Computed values

[r2SCAN+U] orthorhombic Ce₂AcUO₈ (space group Pmmm, #47): largest spin magnetic moment in an atom-centered sphere = 0.88 μ_B
[DFT-r2SCAN] tetragonal YbBi₂O₄Cl (space group P4/mmm, #123): largest spin magnetic moment in an atom-centered sphere = 0.91 μ_B